DFT results

NiAs-type chromium monoantimonide (P6<sub>3</sub>/mmc) by r2SCAN → total spin moment per formula unit 0.00 μB
BBe<sub>8</sub>C<sub>2</sub>N (P4/mmm) by r2SCAN → net moment 0.00 μB/formula unit
MoO<sub>7</sub>RhTa (P6<sub>3</sub>mc) by r²SCAN+rVV10 → net magnetic moment 0.00 μB/formula unit
AgCo (P-6m2) by LDA (remark: another spin order may be lower) → total magnetic moment per formula unit 1.61 μB
B<sub>2</sub>EuO<sub>6</sub>Sn (R-3) by r2SCAN (remark: the magnetic order is undecided) → total magnetic moment 6.99 μB per formula unit
Sr6Mn2TiGe3O18 (P4mm) by r2SCAN → total spin moment 0.00 μB/formula unit
MnO<sub>6</sub>SiTe (P-31c) by r²SCAN+U+rVV10 → total spin moment per formula unit 0.00 μB
Ba<sub>4</sub>Cu<sub>3</sub>O<sub>9</sub>Sn (Pm-3n) by r2SCAN → net moment m per formula unit 0.00 μ_B
SZr<sub>3</sub> (P4<sub>2</sub>/n) by r2SCAN → total magnetic moment 0.00 μB/formula unit
TmBO3 (R-3c) by PBE (remark: 4f moments left out) → net moment 0.00 μB/formula unit
Cd<sub>2</sub>NiO<sub>3</sub> (P-3m1) by PBEsol (remark: other calculations of this phase find no net moment) → total spin moment 1.98 μB per formula unit
HfVSe4 (Pc) by r2SCAN (remark: another spin order may be lower) → total magnetic moment 1.01 μB per formula unit
CsF<sub>6</sub>GaHg<sub>2</sub> (I-4) by HSE06 → net moment m per formula unit 0.00 μ_B
Cu<sub>2</sub>InO<sub>6</sub>Ru (P-1) by r2SCAN → net magnetic moment 1.0 μB/formula unit
Be<sub>5</sub>Mn<sub>9</sub>Si<sub>13</sub> (I4mm) by PBEsol → magnetic moment 0.00 μB/formula unit
Np<sub>2</sub>PbRb<sub>2</sub>Se<sub>6</sub> (C2/m) by r²SCAN+rVV10 → magnetic moment per formula unit 0.00 μB
AgF<sub>4</sub>Mo (I4<sub>1</sub>md) by r²SCAN+U → total magnetic moment 0.00 μB per formula unit
cobalt diselenide (P-3m1) by r²SCAN+rVV10 → magnetic moment 0.00 μB per formula unit
wurtzite cadmium(II) telluride by r2SCAN → net magnetic moment 0.00 μB/formula unit
CuKMnS<sub>2</sub> (I-4m2) by r2SCAN → magnetic moment per formula unit 0.00 μB
C<sub>16</sub>H<sub>16</sub>ClMnN<sub>2</sub>O<sub>3</sub> (P2<sub>1</sub>) by r²SCAN+rVV10 → magnetic moment 0.00 μB per formula unit
B6As (Pmna) by r²SCAN+rVV10 → total spin moment per formula unit 0.00 μB
F<sub>2</sub>KLi (I-42d) by r²SCAN+rVV10 → magnetic moment 0.00 μB/formula unit
O<sub>6</sub>Ta<sub>2</sub>V (C2/m) by r²SCAN+U → net magnetic moment 0.00 μB/formula unit
HfFeSb (P63mc) by SCAN+rVV10 (remark: another spin order may be lower) → total magnetic moment 1.21 μB per formula unit
GeLiMg<sub>2</sub> (Fm-3m) by r2SCAN → magnetic moment 0.00 μB/formula unit
Ag<sub>3</sub>Cl<sub>4</sub>I (C2/m) by r²SCAN+D4 → magnetic moment 0.00 μB per formula unit
MoS<sub>6</sub>W<sub>2</sub> (P3m1) by r²SCAN+rVV10 → net moment per formula unit 0.00 μB
Co<sub>3</sub>Li<sub>2</sub>O<sub>6</sub> (P-3m1) by r²SCAN+U+rVV10 → magnetic moment per formula unit 0.00 μB
LiCuUS4 (Imm2) by r2SCAN → magnetic moment 0.00 μB per formula unit
GaSiTa<sub>3</sub> (Cmmm) by r2SCAN → magnetic moment 0.00 μB per formula unit
MnSrZn<sub>3</sub> (Pm-3m) by HSE06 (remark: not the ground state) → net magnetic moment 0.00 μB/formula unit